Simulation summary

[a learned potential, harmonic, on a structure that the potential relaxed and DFT didn't] InBe2Zr2 (P4/mbm): lowest Γ-point optical phonon frequency from a machine-learned potential (negative if imaginary) = 122 1/cm, highest Γ-point phonon frequency without LO-TO splitting (machine-learning potential) = 550 1/cm, lowest phonon frequency at cell-doubling wavevectors from a machine-learning potential (negative if imaginary) = 85 1/cm, largest imaginary phonon frequency from a machine-learning potential (given as negative, 0 if none) = 0 1/cm, upper limit of the phonon spectrum predicted by an ML potential = 550 1/cm, first moment of the normalised phonon DOS from a machine-learned potential = 271 1/cm
[a learned potential, harmonic, on a structure that the potential relaxed and DFT didn't] BaCa2P2 (P-3m1): lowest Γ-point optical phonon frequency from a machine-learned potential (negative if imaginary) = 91 1/cm, highest Γ-point phonon frequency without LO-TO splitting (machine-learning potential) = 259 1/cm, lowest phonon frequency at cell-doubling wavevectors from a machine-learning potential (negative if imaginary) = 55 1/cm, largest imaginary phonon frequency from a machine-learning potential (given as negative, 0 if none) = 0 1/cm, upper limit of the phonon spectrum predicted by an ML potential = 321 1/cm, first moment of the normalised phonon DOS from a machine-learned potential = 173 1/cm